First-principles data

MoPd$_2$Pt$_3$ [No. 65] by r²SCAN → Pd quadrupolar coupling constant C$_Q$ (absolute value) 72.2 MHz, highest nuclear quadrupole resonance frequency of palladium 20.6 MHz
K$_2$AuBi [No. 63], conduction electrons by HSE06 with spin–orbit coupling → Seebeck coefficient at 900 K and a carrier concentration of 1e+18 cm⁻³ -589 uV/K, Seebeck coefficient at 900 K and a carrier concentration of 1e+19 cm⁻³ -396 uV/K, Seebeck coefficient at 900 K and a carrier concentration of 1e+20 cm⁻³ -219 uV/K, Seebeck coefficient at 900 K and a carrier concentration of 1e+21 cm⁻³ -100 uV/K
CrNb$_6$O$_4$ [No. 107], u: 5.7, double counting: following, bands: pbesol, kelvin: 600 by PBEsol+DMFT at 600 K with U = 5.7 eV, paramagnetic → theoretical paramagnetic-phase band gap from dynamical mean-field theory 0.0 eV, correlation-induced mass enhancement calculated with DMFT 1.32, DMFT Sommerfeld coefficient per mole of formula units 15.5 mJ/(mol K²), largest persistent on-site moment along one axis in the paramagnetic DMFT solution 0.59 μ_B, largest instantaneous local magnetic moment along one axis from DMFT 2.16 μ_B
Sr$_2$CuO$_2$Cl [No. 166] by r²SCAN → root-mean-square displacement of Sr along one axis at 0 K 0.044 Å, root-mean-square displacement of Cu along one axis at 0 K 0.049 Å, root-mean-square displacement of O along one axis at 0 K 0.060 Å, root-mean-square displacement of Cl along one axis at 0 K 0.060 Å